r2SCAN meta-GGA run on MoNiSr2Se6 (Fm-3m) (remark: another spin order may be lower) finished: magnetic moment per formula unit = 2.4 μB
DFT-LDA run on GdKTe2 (R-3m) (remark: other calculations of this phase find no net moment) finished: net moment per formula unit = 7.0 μB